- In₂ZrBr₆ in P4/mnc, #128: r2SCAN+rVV10 unit cell volume (18 atoms) 565.6 Å³
- IrPt₂Ge₄ in C2/m, #12: r²SCAN unit cell volume (Z = 2) 237.7 Å³, volume per atom 16.98 Å³
- BaP in C2/m, #12: GGA-PBEsol unit cell volume 235.2 Å³, number of atoms in the cell 8, volume per atom 29.40 Å³
- Fe3N4 in Fd-3m: GGA-PBEsol unit cell volume (56 atoms) 490.6 Å³
- zirconium orthogermanate in P-4m2, #115: GGA-PBE unit cell volume (Z = 1) 66.01 Å³
- Ta4N5 in I4/m: GGA-PBEsol unit cell volume 198.6 Å³, number of formula units Z 2
- Y₂In in P6₃/mmc, #194: r2SCAN+rVV10 unit cell volume (Z = 2) 168.3 Å³
- LN-type zinc metatitanate: r2SCAN+D3(BJ)-ATM unit cell volume (hexagonal axes, Z = 6) 305.6 Å³
- chalcopyrite ZnGeP2 in I-42d: GGA-PBEsol unit cell volume (16 atoms) 315.1 Å³, volume per atom 19.69 Å³
- Sc₄InS₆ in Cmcm, #63: r2SCAN+rVV10 unit cell volume (Z = 4) 892.8 Å³
- Li₄MgSeS₂ in R3m, #160: HSE unit cell volume (hexagonal axes, 24 atoms) 395.3 Å³
- ScCuAgGa in F-43m: r²SCAN unit cell volume 257.0 Å³, number of atoms in the cell 16